DFT results

[r2SCAN meta-GGA] rhombohedral In2CuPd4Y (No. 166): ω_p = 5.68 eV, rms band velocity at the Fermi level = 7.54 ×10⁵ m/s, ρ·λ = 11.8 ×10⁻¹⁶ Ω m², lowest free-carrier plasma energy = 4.20 eV, highest plasma frequency ω_p in any direction = 6.29 eV, best-axis ρλ = 9.78 ×10⁻¹⁶ Ω m²
[r2SCAN meta-GGA] Hf2Ni9Ga (P4/mmm): d ln μ/d ln V of the magnetic moment μ = 1.62, K = 200 GPa
[r2SCAN meta-GGA] tetragonal SnAg2Pd5 (No. 139): ω_p = 3.29 eV, rms band velocity at the Fermi level = 6.42 ×10⁵ m/s, ρ·λ = 30.9 ×10⁻¹⁶ Ω m², lowest free-carrier plasma energy = 3.26 eV, highest plasma frequency ω_p in any direction = 3.35 eV, best-axis ρλ = 30.8 ×10⁻¹⁶ Ω m²
[r2SCAN meta-GGA] tetragonal CuRh5Mn2B2 (No. 127): largest magnetic moment from the spin density integrated over an atomic sphere = 4.06 Bohr magnetons, energy of the lowest competing magnetic order relative to the lowest altermagnetic order = -48 meV per magnetic atom
[r²SCAN+rVV10] Rb2CeAcSe4 (P2/m): electron effective mass along the b axis = 11 m0, electron m* (∥ a) = 38 m0
[r2SCAN meta-GGA] tetragonal Pt3FeSc2Si4 (No. 115): minimum Pt–Si interatomic distance = 2.36 angstrom, minimum Fe–Si interatomic distance = 2.41 angstrom, minimum Sc–Si interatomic distance = 2.93 angstrom
[r²SCAN+rVV10 with HSE06 band edges] 1T-titanium disulfide, fluorine substitutional on sulfur, in the growth that favours it most: ΔH_f (E_F = E_VBM + E_g/2) = 0.37 eV
[r2SCAN meta-GGA] orthorhombic NiMg5Nd (No. 63): unscreened Drude plasma energy = 3.46 eV, minimum unscreened plasma energy over polarizations = 2.42 eV, lowest-energy plasmon = 11.75 eV, −ε_1/ε_2 at 633 nm = 0.55, solar absorptance α_s (opaque) = 30 %, VLT (10 nm film) = 21 %
[r2SCAN meta-GGA] rhombohedral Cu3Pd3Ti2 (No. 155): CIE 1976 lightness = 76, CIE 1976 a* coordinate = 8, CIELAB b* (+ yellow, − blue) = -1, chroma in the CIE L*a*b* colour space = 8
[r²SCAN+rVV10] monolayer Bi2Te3 on RuAl(110) (remark: the sheet didn't stay whole): work of separation without relaxation = 2.085 J/m2, equilibrium interlayer distance d_eq = 2.362 angstrom, work function Φ of the contact = 4.784 eV, sheet-induced vacuum level shift = -0.047 eV
[DFT (PBEsol)] ZnCdCu4O6 (Pmm2): frequency of the lowest Γ-point optical mode (negative values denote imaginary frequencies) = 64.08 cm⁻¹
[r²SCAN+rVV10 shifted to the HSE06 gap] monoclinic Zn(H2PO4)2·2H2O (No. 14): direct absorption onset at α = 1 μm⁻¹ = 8.00 eV, calculated blueshift of the absorption onset from the bandgap = 0.95 eV, direct absorption onset at α = 10 μm⁻¹ = 8.83 eV, direct contribution to the absorption coefficient at 589 nm = 0.00 per μm, ideal solar conversion efficiency of a 0.5 micron thick PV cell without phonon-assisted absorption = 0.0 %
[r2SCAN meta-GGA] hexagonal Rb2GeSi3O9 (No. 176): elastic stiffness constant C11 = 169 GPa, elastic stiffness constant C12 = 32.4 GPa, elastic stiffness constant C13 = 57.3 GPa, elastic stiffness constant C33 = 237 GPa, elastic stiffness constant C44 = 50.2 GPa
[SevenNet-l3i5+D3(BJ) (machine-learned potential)] tetragonal BiScO2I2 (No. 99), on the lattice of YBiO2I2: frequency of the lowest Γ-point optical mode (negative values denote imaginary frequencies) = -28.38 cm⁻¹
[r²SCAN + spin-orbit coupling] orthorhombic CdHg2Te2S (No. 36) (remark: The undoped crystal's own electrons and holes change the coefficient by 10 μV/K or more up to 10¹⁸ per cm³ at 300 K, up to 10¹⁹ at 600 K and up to 10²⁰ at 900 K, and the second set's often at heavier doping and lower temperature too. Those values, of which some even have their sign reversed, hang on the gap, and on giving electrons and holes the same relaxation time. r2SCAN usually makes a gap too narrow. HSE06 gives these bands a gap of 0.47 eV): undoped a-axis Seebeck coefficient at 300 K = -147 uV/K, undoped a-axis Seebeck coefficient at 600 K = -113 uV/K, undoped a-axis Seebeck coefficient at 900 K = -105 uV/K, intrinsic b-axis thermopower at 300 K = -149 uV/K, intrinsic b-axis thermopower at 600 K = -109 uV/K, intrinsic b-axis thermopower at 900 K = -98 uV/K
[r2SCAN meta-GGA] monoclinic Na3In2P3O12 (No. 15) (remark: without LO-TO splitting): highest optical phonon frequency at Γ = 1166 cm⁻¹
[r2SCAN meta-GGA] high-pressure clinoenstatite (magnesium metasilicate) (No. 15), at 600 K: median group velocity of heat-carrying phonons along the direction of lowest thermal conductivity = 4.2 km s⁻¹, median τ of heat-carrying phonons along the direction of lowest κ = 3.7 ps
[HSE06 hybrid DFT] monoclinic Rb4Te2S5 (No. 8): calculated direct band gap = 2.24 eV, calculated band gap with SOC = 2.16 eV, calculated minimum direct band gap with spin-orbit coupling = 2.24 eV
[r2SCAN meta-GGA] ErNiGa2 (Cmcm): percent a-axis strain at 1% volumetric strain = 0.13, Δb/b (%) per 1% ΔV/V = 0.48, percentage change in lattice constant c for a volume change of 1% = 0.39
[r2SCAN meta-GGA] monoclinic PdSr10 (No. 12): N_4d(E_F) of Sr in states/(eV·Sr atom) = 0.47, N_4d(E_F) of Pd in states/(eV·Pd atom) = 0.021
[r2SCAN meta-GGA] hexagonal Pt2Si3 (No. 194), rhodium substitutional on silicon (6-fold site), 4.17% Rh: average DOS within approximately ±0.4 eV of the Fermi level = 0.277 states/eV per atom
[r2SCAN meta-GGA] trigonal TcLiNaF6 (No. 163): site-projected magnetic moment of Tc = 1.74 Bohr magnetons, site-projected magnetic moment of F = 0.07 Bohr magnetons
[r²SCAN + spin-orbit coupling] K2Ag2TiS4 (P42/mcm): magnitude of the valence-band spin splitting = 0.00 meV, linear-in-k valence-band spin-splitting parameter = 0.00 eV Å, conduction-band spin splitting Δ_c = 0.00 meV, CB spin-splitting coefficient α = 0.00 eV Å
[HSE06 hybrid DFT] orthorhombic NbCsB2O6 (No. 31), fluorine substitutional on oxygen, site 2a at 0 0.94 0.39 (remark: further charges may be stable): donor ionization energy (+1/0) = 0.96 eV
[r2SCAN meta-GGA] tetragonal VZrGe (No. 129): average volume per atom = 17 Å^3/atom
[r2SCAN meta-GGA] In3Hf6N4 (P-6m2): heat of formation = -1.3 eV per atom
[r2SCAN meta-GGA] CoRu3 (Cmmm), (021) surface: surface energy per unit area = 2.4 J/m2
[HSE06 hybrid DFT] tetragonal RhTi2 (No. 139), +0.5% biaxial strain in the (100) plane: frequency of the lowest Γ-point optical mode (negative values denote imaginary frequencies) = 174.2 cm⁻¹
[r2SCAN meta-GGA] cubic Co3TiH (No. 221): R(450 nm) = 64 %, R(550 nm) = 69 %, R(633 nm) = 65 %, R(650 nm) = 65 %
[MACE-MPA-0 (machine-learned potential)] Ga3NAsSb (Imm2) (remark: doubtful: it relaxed to a cell whose proportions differ from the given one's by over 8%): heat of formation = -0.1 eV per atom
[r2SCAN meta-GGA] tetragonal Ga3CuLa4 (No. 123): Ga 4s electron count per atom (filled states) = 1.2, mean energy of the filled gallium 4s states measured from the Fermi level = -5.82 eV, Ga 4p electron count per atom (filled states) = 1.9, mean energy of the filled gallium 4p states measured from the Fermi level = -1.35 eV
[r²SCAN+rVV10] hexagonal ordered GeTe0.75Se0.25 (No. 186): magnetization M = 0.0 μB per atom